compound  space group  system  theory  volume [Å³/atom]
ClF  P2_1/c  -  vdW-DF  20.1
molybdenum carbide Mo2C  Pnnm  -  r2SCAN  12.4
ZnSiSbAs  C2  3/3 SL  PBEsol  24.2
Ag2ZnSiS4  I-42m  -  r2SCAN+D3(BJ)-ATM+SOC  20.5